Calculated properties

r2SCAN with spin–orbit coupling predicts that conduction electrons in rutile-type calcium chloride has a peak relaxation-time-normalized power factor at 300 K with S at least 100 μV K⁻¹ in absolute value of 4.3 ×10¹⁰ W/(m K² s). DFT-r2SCAN predicts that intermetallic Ti₃Ir₂Zn₃ (P6̄2m) has an average interband ε₂ between 800 and 2500 nm of 47. DFT-HSE06 gives RaIF (P4/nmm) a calculated direct gap Eg^dir of 5.20 eV, a calculated band-gap energy (incl. SOC) of 4.79 eV and a calculated Eg^dir (with SOC) of 4.79 eV. DFT-r2SCAN predicts that the yttrium magnesium sulfide Y₅MgS₆ (C2/m) has an Y 4d electron count per atom (filled states) of 2.2, a S 3p electron count per atom (filled states) of 4.8 and an occupied S 3p band center relative to the Fermi level of -5.50 eV.